Formula, Space group, Case, Theory, Remark, Result
NiSiF6·6H2O, "R-3, No. 148", -, DFT-HSE06, -, sizes of the largest moments within atomic spheres (Ni) 1.75 μB
Ta3SiC, "Cmcm, No. 63", -, DFT-r2SCAN, -, mean Bader charge (Ta) 1.14 e; mean Bader charge (Si) -1.43 e; mean Bader charge (C) -2.00 e
SiSbTe3, "P1, No. 1", -, r²SCAN+rVV10, -, formation energy 0.01 eV per atom
chalcopyrite MgGeSb2, -, -, r²SCAN+rVV10, -, elastic constant (C11) 67.8 GPa; elastic constant (C12) 36.1 GPa; elastic constant (C13) 38.1 GPa; elastic constant (C33) 58.0 GPa; elastic constant (C44) 28.7 GPa; elastic constant (C66) 24.6 GPa
Rb3Tm2BiTe6, C2/m, -, DFT-HSE06, 4f levels left out, calculated least direct gap 2.98 eV
GaB3N2As2, "Pmm2, No. 25", -, PET-MAD-S 1.6+D3(BJ) (machine-learned potential), -, formation energy 0.22 eV per atom
TiSnTe2, "R-3m, No. 166", -, r²SCAN+rVV10, -, net magnetic moment 0.00 μB per atom
Ba6As3N, "R-3, No. 148", -, r²SCAN+rVV10 shifted to the HSE06 gap, -, refractive index at long wavelengths 2.67; electronic permittivity 7.15; refractive index at 589 nm 3.09; birefringence at long wavelengths 0.063; birefringence at 589 nm 0.024; onset of direct absorption at 1 per μm 1.68 eV
ZnSnBr6, "R-3, No. 148", -, DFT-PBEsol, -, lowest optical phonon at the zone centre (negative if imaginary) 36.30 cm⁻¹
Sc3CrS6, "R-3, No. 148", "Br(S), 16.7% Br", PBEsol+DMFT, -, largest lasting moment of a d shell in the paramagnet 3.947 μB; largest instantaneous moment of a d shell 4.044 μB
Rb2Tl3NpO6, C2/m, -, DFT-r2SCAN, -, "electrons per atom (filled shells, Np 6d) 1.8; band centre from the valence band top (filled shells, Np 6d) -3.80 eV; electrons per atom (filled shells, Np 5f) 3.5; band centre from the valence band top (filled shells, Np 5f) -2.19 eV; electrons per atom (filled shells, O 2p) 4.7; band centre from the valence band top (filled shells, O 2p) -2.26 eV"
TiCo2Al3, "P4/mmm, No. 123", -, DFT-r2SCAN, -, interband ε2 (3 eV) 12; interband ε2 (5 eV) 8.8
RbBeUS4, "P2_1/m, No. 11", -, DFT-r2SCAN, -, energy above hull 75 meV/atom; cohesive energy 4.58 eV/atom; density 4.62 g/cm³; formation energy with spin-orbit coupling -1.470 eV/atom
HgV2O6, Pbcn, -, DFT-r2SCAN, -, shear modulus 36 GPa; Young's modulus 98 GPa
Hf2NbV5S12, "P1, No. 1", -, DFT-PBEsol, -, calculated band gap 0.38 eV
K8Sb2Se, "Immm, No. 71", -, DFT-HSE06, -, calculated band gap 1.13 eV
ZrTa3Cr8, "P-4m2, No. 115", -, DFT-r2SCAN, -, lowest optical phonon at the zone centre (negative if imaginary) 114.5 cm⁻¹
SrLa2Ru, P-3m1, -, DFT-r2SCAN, -, nearest neighbours (La–Ru) 2.84 Å; nearest neighbours (Sr–Sr) 4.23 Å
Rb2PbTeS, P21/m, -, r²SCAN+rVV10, -, mean electron effective mass 0.44 electron masses
TaSbO5, "Cc, No. 9", -, r²SCAN+rVV10, -, bulk modulus 149 GPa
YTiIr2Ga, I-4m2, -, DFT-r2SCAN, -, mean Bader charge (Y) 1.81 e; mean Bader charge (Ti) 1.44 e; mean Bader charge (Ir) -1.77 e; mean Bader charge (Ga) 0.28 e
InS, "Pnnm, No. 58", at 600 K, DFT-r2SCAN, -, cubic forces at classical thermal displacements percent of harmonic 27; four phonon percent of heat carrying phonons scattering 11; tunnelling percent of conductivity 4
Sc2Ni2Sn3, "Cmcm, No. 63", -, DFT-r2SCAN, -, mean Bader basin volume (Sc) 12.5 Å³; mean Bader basin volume (Ni) 15.2 Å³; mean Bader basin volume (Sn) 26.9 Å³
Cs2Ag2TiS4, "P4_2/mcm, No. 132", -, "Boltzmann transport at a constant relaxation time (r²SCAN's bands fitted to HSE06's, with spin-orbit coupling)", -, peak power factor with electrons at 600 K for 10 fs 8.8 μW/(cm K²); peak power factor with electrons at 600 K for 10 fs along the best axis 9.3 μW/(cm K²); peak power factor with holes at 600 K for 10 fs 12.9 μW/(cm K²); peak power factor with holes at 600 K for 10 fs along the best axis 18.8 μW/(cm K²); conductivity mass with 10²¹ electrons per cm³ at 600 K 1.90 mₑ; Seebeck coefficient with 10²¹ electrons per cm³ at 600 K from the bands alone -37.1 μV/K
KNa2Sc2TiSe6, P31m, -, DFT-r2SCAN, the magnetic order is undecided, largest atomic moment 0.86 μB; magnetisation 0.04 T; lead of parallel spins over the best other order 0.0 meV per magnetic atom
Ca6PdO8, "Fm-3m, No. 225", -, DFT-r2SCAN, -, bulk over shear modulus 1.63; longitudinal sound speed 7.41 km/s; transverse sound speed 4.31 km/s; mean sound speed 4.78 km/s; Debye temperature 590 K; minimum lattice thermal conductivity 1.5 W/(m K)
rock salt CsF, -, "(2 1 0) facet, outermost layer CsF, subsurface CsF, from the bulk band edges", DFT-HSE06, -, surface ionization energy 6.74 eV
C6H2NF5, "Cc, No. 9", -, r²SCAN+rVV10, -, energy above hull 315 meV/atom; cohesive energy 5.02 eV/atom; density 2.13 g/cm³
Cs4TiO4, "I-4, No. 82", -, DFT-r2SCAN, -, calculated band gap 3.40 eV
CaZrS3, R-3, -, r²SCAN+rVV10, -, volume 23.7 Å³ per atom
Ti2CSb, "R-3m, No. 166", -, r²SCAN+rVV10, -, volume 15.1 Å³ per atom
P-4m2 AlGaAs2(001) [zincblende (100)] on I-42d MgGeP2(001), -, -, r²SCAN+rVV10 with dielectric-dependent hybrid r²SCAN band edges, not checked against measurements, valence offset (film less substrate) 0.46 eV; conduction offset (film less substrate) 0.05 eV